1. Rb4AuI2Cl [Cmmm]: HSE06 energy difference ΔE with respect to the P2/m ordered configuration 9.296 meV/atom